Simulation summary

[DFT-HSE06] beta-Si3N4 (P63/m), C(N)–O(N) (remark: the host may rearrange around C_N–O_N(-2); shallow levels aren't counted): most negative stable charge state = -2 e
[DFT-HSE06] w-AlN, B(Al)–B(Al) (remark: some electrons of B_Al–B_Al(-2) may be the host's own; shallow levels aren't counted): most negative stable charge state = -2 e
[DFT-HSE06] sphalerite ZnTe, N(Te)–H(i) (remark: the host may rearrange around N_Te–H_i(-2); shallow levels aren't counted): most negative stable charge state = -2 e
[DFT-HSE06] ZnGaInO4 (P2/m), Ga(Zn)–W(In), ordered alloy structure (remark: shallow levels aren't counted): most negative stable charge state = 2 e
[DFT-HSE06] cubic ZnSe, Al(Zn)–V(Zn) (remark: shallow levels aren't counted): most negative stable charge state = -1 e
[DFT-HSE06] polar orthorhombic HfO2 (Pca21), Sc(Hf)–Si(Hf) (remark: shallow levels aren't counted): most negative stable charge state = -3 e
[DFT-HSE06] sinoite (Si2N2O), V(N)–V(Si) (remark: v_N–v_Si(-3) can rearrange into a lower defect; v_N–v_Si(-3) may not be converged; v_N–v_Si can rearrange into a lower defect; shallow levels aren't counted): most negative stable charge state = -3 e